Computed values

ordered Cd0.25Zn0.75Se [Pmm2] by PBEsol -> wavenumber of the lowest-lying optical phonon at the Brillouin zone centre (negative if imaginary) 45.08 1/cm, directionally averaged lattice thermal conductivity κ_L at 300 K 7.710 W m-1 K-1, mean κ_lat of the monoisotopic crystal at T = 300 K 7.906 W m-1 K-1
LiPbN [P6_3mc] by r2SCAN -> volumetric mass density 7.372 g/cm³, average nearest-neighbour interatomic distance 2.217 Å, unit-cell edge length a 3.387 Å, lattice constant c 10.34 Å, average distance from the Pb site to its 3 nearest neighbors 2.346 Å
Ba8Bi5Sb [I-4] by r²SCAN+rVV10 -> shear elastic modulus 14.1 GPa, Young's modulus of elasticity 36.4 GPa, Poisson's ratio (μ) 0.29, volumetric mass density 6.38 g/cm³, bulk modulus 28.5 GPa, universal anisotropy factor A_U 0.55
C4H6O4 [P2_1/c] by r²SCAN+D3(BJ) -> calculated E_g^dir 3.832 eV